DFT results

r2SCAN predicts that the (110) face of hafnon (hafnium(IV) silicate) (top layer 2 O, then HfSi, from the bulk band edges) has a surface ionisation energy of 8.60 eV.
DD-RSH-CAM predicts that coesite (SiO2) (C2/c) (-0.8% uniaxial strain along [001]) (remark: doubtful: a label or description may not fit the structure that was computed) has a calculated Eg of 10.45 eV. As measured, unstrained SiO2 (phase not stated) has a band gap of 9.0 eV (300 K).
r2SCAN predicts that dichromium boride (Pnma) has a net magnetic moment μ of 0.00 μ_B/atom.
HSE06 predicts that an arsenic vacancy defect (v_{As}) in Cd₂Si₂AsP₃ (C2) has an ε(-/0) − Ev of 0.76 eV and an Ec − ε(-/0) of 1.15 eV.
r2SCAN predicts that the (201̄) face of Al₄GeO₈ (C2/m) (top layer O, then Al) has a filled surface-state position with respect to the VB maximum of 0.95 eV and a direction-averaged surface stress (tensile positive) of 1.4 N/m.
r2SCAN predicts that the (012) surface of GdYO3 (Pnma) (ending in YO over O) has an outward relaxation of surface Y atoms relative to the slab center of -0.32 Å and an outward relaxation of surface O atoms relative to the slab center of -0.04 Å.
r2SCAN predicts that rhombohedral potassium iodate has a Fröhlich coupling constant α for electrons of 2.96, an electron polaron binding energy Ep of 99 meV, an electron polaron effective mass of 0.97 m_e, a Frohlich coupling strength for holes of 3.58, a binding energy of the hole polaron of 121 meV and an effective mass of the hole polaron of 1.7 m_e.
r2SCAN gives Ba₃Y₂F₁₂ (P4/mbm) a ΔE(VB1–VB2) of 0.00 eV.